Computed values

## CuAlS2 (R3m)
DFT (r2SCAN) results
total spin moment per formula unit: 0.00 μB

## tetragonal Nb2Ge (I4/mcm)
DFT (r2SCAN) results
total spin moment per formula unit: 0.00 μB

## cubic LiNb3V8In4 (Pm-3m)
DFT (r2SCAN) results
total spin moment per formula unit: 0.00 μB

## cubic HoMg3Au4 (Im-3m)
vdW-DF3-opt2 results
remark: 4f moments left out
total spin moment per formula unit: 0.00 μB

## InGa2Se3 (C2/m)
rev-vdW-DF2 results
total spin moment per formula unit: 0.00 μB

## SrNb2O5 (I4/mmm)
DFT (r2SCAN) results
total spin moment per formula unit: 0.00 μB

## monoclinic BiBO3 (P2_1/c)
hybrid DFT (HSE06) results
total spin moment per formula unit: 0.00 μB

## monoclinic CuMnP2O8 (P2_1/m)
DFT (r2SCAN) results
remark: other calculations of this phase find no net moment
total spin moment per formula unit: 4.00 μB

## tetragonal Ho2MgSi2 (P4/mbm)
DFT (r2SCAN) results
remark: 4f moments left out
total spin moment per formula unit: 0.00 μB

## Sc6CoPt5 (Cmmm)
DFT (r2SCAN) results
total spin moment per formula unit: 0.00 μB

## beta-HfMo2O8 (C2/c)
DFT (r2SCAN) results
total spin moment per formula unit: 0.00 μB

## Rh4Be3Si (Im-3m)
DFT (r2SCAN) results
total spin moment per formula unit: 0.00 μB